First-principles data

CaAgVO4 (P21/m)
functional: DFT-r2SCAN
principal EFG component V_zz at the V site: -4.05 ×10²¹ V/m²
η_Q(V): 0.27
magnitude of the V quadrupole coupling constant: 5.09 MHz
V NQR frequency ν_NQR (highest line): 1.08 MHz

orthorhombic TiTaW14 (Cmmm, No. 65)
functional: DFT-r2SCAN
principal EFG component V_zz at the Ti site: 0.78 ×10²¹ V/m²
η_Q(Ti): 0.30
magnitude of the Ti quadrupole coupling constant: 4.66 MHz
Ti NQR frequency ν_NQR (highest line): 0.989 MHz
principal EFG component V_zz at the Ta site: -2.98 ×10²¹ V/m²
η_Q(Ta): 0.85